compound & space group & method & remark & result \\
\hline
NaScTe2 & R-3m & r²SCAN & - & volume of the unit cell (hexagonal axes, 12 atoms) 347.8 Å³ \\
(AsCl$_4$)(AsF$_6$) & P4/n & r2SCAN+rVV10 & - & unit-cell volume (24 atoms) 445.9 Å³ \\
GaBi & R-3m & PBEsol & - & unit cell volume (hexagonal axes, Z = 3) 152.7 Å³ \\
Sr$_3$Y$_2$Sb$_4$ & Pmc2$_1$ & r2SCAN+rVV10 & - & unit cell volume 2450 Å³; number of formula units Z 8; volume per atom 34.03 Å³ \\
RhZnSb & Pnma & r²SCAN & - & volume of the conventional unit cell (Z = 4) 224.9 Å³; volume per atom 18.74 Å³ \\
perovskite-type CErRh$_3$ & - & r²SCAN & - & unit cell volume 70.75 Å³; number of atoms in the cell 5 \\
Ca$_2$Au$_2$AsP & Cm & PET-OMAD-S (machine-learned potential) & - & conventional cell volume 255.7 Å³; number of atoms in the cell 12 \\
Ba$_5$Ag & C2/m & r²SCAN & - & conventional cell volume (Z = 2) 664.0 Å³; volume per atom 55.33 Å³ \\
ZrCu$_2$Ag$_3$ & Imm2 & r²SCAN & - & unit cell volume (12 atoms) 193.9 Å³; volume per atom 16.16 Å³ \\
ZrPdGe & P$\bar{6}$m2 & PET-OMat-S (machine-learned potential) & - & cell volume V 52.38 Å³; number of atoms in the cell 3 \\
Pd$_5$Au$_3$ & Cmmm & HSE06 & - & cell volume V (Z = 2) 254.1 Å³ \\
NaMnF$_4$ & C2/m & r2SCAN+rVV10 & - & cell volume 151.6 Å³; number of formula units Z 2 \\
Sc6P5Se & C2/m & r²SCAN & - & volume of the conventional unit cell 456.7 Å³; number of formula units Z 2 \\
LaMgAl4 & F-43m & r²SCAN & - & unit-cell volume (Z = 4) 500.4 Å³; volume per atom 20.85 Å³ \\
Ba$_4$CaZnSe$_2$O$_{12}$ & R$\bar{3}$m & HSE06 & - & unit cell volume (hexagonal axes, Z = 3) 789.6 Å³; volume per atom 13.16 Å³ \\
Sc$_3$Sn & P6$_3$/mmc & SevenNet-l3i5 (machine-learned potential) & - & volume of the unit cell 183.7 Å³; number of atoms in the cell 8 \\
AgIn$_2$ & Fm$\bar{3}$m & rSCAN & - & conventional cell volume (12 atoms) 288.5 Å³ \\
Tl$_3$Ge & P6$_3$/mmc & PET-OMAD-S (machine-learned potential) & - & unit cell volume (Z = 2) 208.6 Å³ \\
Ag2CdGeTeSe3 & P1 & r2SCAN+rVV10 & - & cell volume V 215.8 Å³; number of formula units Z 1; volume per atom 26.97 Å³ \\
Mn$_2$GaSi & Cmmm & r²SCAN & doubtful & unit cell volume (8 atoms) 100.0 Å³ \\
manganese monotelluride (MnTe) & R$\bar{3}$m & PET-OMat-S (machine-learned potential) & - & cell volume V (hexagonal axes) 143.4 Å³; number of formula units Z 3 \\
tetragonal SrSnO3 & I4/mcm & r2SCAN+rVV10 & - & unit cell volume (20 atoms) 262.6 Å³; volume per atom 13.13 Å³ \\
RbTl2NbSe4 & I-42m & r²SCAN & - & unit cell volume (16 atoms) 526.6 Å³ \\
CaZn$_5$Se$_6$ & C2/m & PBEsol & - & unit cell volume 472.7 Å³; number of atoms in the cell 24 \\
TlBiF$_6$ & R$\bar{3}$ & r²SCAN & - & unit cell volume (hexagonal axes) 421.2 Å³; number of formula units Z 3 \\
ScZn3 & Fm-3m & BEEF-vdW & - & volume of the conventional unit cell 264.3 Å³; number of atoms in the cell 16 \\
La$_8$CoRhAu$_2$ & P2/m & r²SCAN & - & unit-cell volume 379.0 Å³; number of formula units Z 1 \\
Hg$_2$SbF$_7$ & Cmcm & r2SCAN+D4 & - & volume of the conventional unit cell 711.2 Å³; number of formula units Z 4 \\
TiCu$_4$Ag & F$\bar{4}$3m & r²SCAN & - & conventional cell volume 315.6 Å³; number of formula units Z 4; volume per atom 13.15 Å³ \\
scandium orthovanadate (ScVO$_4$) & P2/c & r²SCAN & - & volume of the unit cell (Z = 2) 122.5 Å³ \\
Ag8Cu8Zn8Sn7ReSe32 & I-4 & r2SCAN+rVV10 & - & conventional cell volume 3082 Å³; number of atoms in the cell 128; volume per atom 24.08 Å³ \\
B2 RuTa & Pm$\bar{3}$m & PBE & - & volume of the unit cell 31.98 Å³; number of formula units Z 1; volume per atom 15.99 Å³ \\